Simulation summary

Ga8P3As3Sb2 (space group #6) was studied in GFN1-xTB (tight binding), where its conventional cell volume equals 393.3 Å³ and its number of formula units Z equals 1.

Ni9O10 (space group #2) was studied in r²SCAN, where its cell volume (Z = 1) equals 175.9 Å³ and its volume per atom equals 9.260 Å³.